DFT results

r2SCAN+rVV10 run on monoclinic RbNaAl2Te4 in C2/c, #15 finished: net moment per formula unit = 0.00 μB